DFT results

amorphous Al61Mg17B14Ti8 oxide by r2SCAN+rVV10 (remark: a learned potential made the glass) => harmonic specific heat at 100 K 0.243 J g⁻¹ K⁻¹, harmonic specific heat at 150 K 0.419 J g⁻¹ K⁻¹, harmonic specific heat at 200 K 0.572 J g⁻¹ K⁻¹, harmonic specific heat at 250 K 0.698 J g⁻¹ K⁻¹, harmonic specific heat at 300 K 0.798 J g⁻¹ K⁻¹, harmonic specific heat at 400 K 0.938 J g⁻¹ K⁻¹
glassy Hf19.2Sc17O63.8 by r2SCAN+rVV10 (remark: a learned potential made the glass) => harmonic specific heat at 100 K 0.142 J g⁻¹ K⁻¹, harmonic specific heat at 150 K 0.221 J g⁻¹ K⁻¹, harmonic specific heat at 200 K 0.284 J g⁻¹ K⁻¹, harmonic specific heat at 250 K 0.330 J g⁻¹ K⁻¹, harmonic specific heat at 300 K 0.364 J g⁻¹ K⁻¹, harmonic specific heat at 400 K 0.406 J g⁻¹ K⁻¹
glassy Mg19Al14.7B6Si3.4O56.9 by r2SCAN+rVV10 (remark: a learned potential made the glass) => harmonic specific heat at 500 K 1.07 J g⁻¹ K⁻¹, harmonic specific heat at 600 K 1.13 J g⁻¹ K⁻¹
glassy Ta21.3Si7.2Ga1.5O70 by r2SCAN+rVV10 (remark: a learned potential made the glass) => harmonic specific heat at 100 K 0.141 J g⁻¹ K⁻¹, harmonic specific heat at 150 K 0.207 J g⁻¹ K⁻¹, harmonic specific heat at 200 K 0.260 J g⁻¹ K⁻¹, harmonic specific heat at 250 K 0.300 J g⁻¹ K⁻¹, harmonic specific heat at 300 K 0.332 J g⁻¹ K⁻¹, harmonic specific heat at 400 K 0.377 J g⁻¹ K⁻¹
glassy Al25.7Mg7.2B5.9Si3.4O50.9N6.9 by r2SCAN+rVV10 (remark: a learned potential made the glass) => harmonic specific heat at 100 K 0.244 J g⁻¹ K⁻¹, harmonic specific heat at 150 K 0.421 J g⁻¹ K⁻¹, harmonic specific heat at 200 K 0.575 J g⁻¹ K⁻¹, harmonic specific heat at 250 K 0.703 J g⁻¹ K⁻¹, harmonic specific heat at 300 K 0.806 J g⁻¹ K⁻¹, harmonic specific heat at 400 K 0.953 J g⁻¹ K⁻¹
glassy Ta14.2Ti11.8Ge5O69 by r2SCAN+rVV10 (remark: a learned potential made the glass) => harmonic specific heat at 500 K 0.474 J g⁻¹ K⁻¹, harmonic specific heat at 600 K 0.492 J g⁻¹ K⁻¹
glassy Hf18.6Y14.5Si4.1O54.7N8.2 by r2SCAN+rVV10 (remark: a learned potential made the glass) => harmonic specific heat at 100 K 0.140 J g⁻¹ K⁻¹, harmonic specific heat at 150 K 0.209 J g⁻¹ K⁻¹, harmonic specific heat at 200 K 0.262 J g⁻¹ K⁻¹, harmonic specific heat at 250 K 0.301 J g⁻¹ K⁻¹, harmonic specific heat at 300 K 0.330 J g⁻¹ K⁻¹, harmonic specific heat at 400 K 0.367 J g⁻¹ K⁻¹
glassy Al31.8La4.9Sr4.1O59.2 by r2SCAN+rVV10 (remark: a learned potential made the glass) => harmonic specific heat at 100 K 0.214 J g⁻¹ K⁻¹, harmonic specific heat at 150 K 0.340 J g⁻¹ K⁻¹, harmonic specific heat at 200 K 0.445 J g⁻¹ K⁻¹, harmonic specific heat at 250 K 0.531 J g⁻¹ K⁻¹, harmonic specific heat at 300 K 0.597 J g⁻¹ K⁻¹, harmonic specific heat at 400 K 0.689 J g⁻¹ K⁻¹
glassy In19.4Sn11Zn4.6Ge3O61.9 by r2SCAN+rVV10 (remark: a learned potential made the glass) => harmonic specific heat at 100 K 0.170 J g⁻¹ K⁻¹, harmonic specific heat at 150 K 0.247 J g⁻¹ K⁻¹, harmonic specific heat at 200 K 0.307 J g⁻¹ K⁻¹, harmonic specific heat at 250 K 0.351 J g⁻¹ K⁻¹, harmonic specific heat at 300 K 0.383 J g⁻¹ K⁻¹, harmonic specific heat at 400 K 0.423 J g⁻¹ K⁻¹
glassy La20.8Al19.2O60 by r2SCAN+rVV10 (remark: a learned potential made the glass) => harmonic specific heat at 500 K 0.506 J g⁻¹ K⁻¹, harmonic specific heat at 600 K 0.524 J g⁻¹ K⁻¹
glassy GeSiTeSe (atomic ratio Ge:Si:Te:Se = 5:7:61:27) by r2SCAN+rVV10 (remark: a learned potential made the glass) => harmonic specific heat at 100 K 0.182 J g⁻¹ K⁻¹, harmonic specific heat at 150 K 0.206 J g⁻¹ K⁻¹, harmonic specific heat at 200 K 0.217 J g⁻¹ K⁻¹, harmonic specific heat at 250 K 0.224 J g⁻¹ K⁻¹, harmonic specific heat at 300 K 0.228 J g⁻¹ K⁻¹, harmonic specific heat at 400 K 0.232 J g⁻¹ K⁻¹
glassy Si21Ca16B4.1O48.3N10.6 by r2SCAN+rVV10 (remark: a learned potential made the glass) => harmonic specific heat at 100 K 0.283 J g⁻¹ K⁻¹, harmonic specific heat at 150 K 0.437 J g⁻¹ K⁻¹, harmonic specific heat at 200 K 0.559 J g⁻¹ K⁻¹, harmonic specific heat at 250 K 0.657 J g⁻¹ K⁻¹, harmonic specific heat at 300 K 0.736 J g⁻¹ K⁻¹, harmonic specific heat at 400 K 0.852 J g⁻¹ K⁻¹